Computed values

Q: What does HSE06 give for orthorhombic RuI3Cl in Cmcm, No. 63?
A: The theoretical least direct gap is 1.06 eV.

Q: What does HSE06 give for monoclinic ZnMoF5 in P21/c, No. 14?
A: The theoretical least direct gap is 3.79 eV.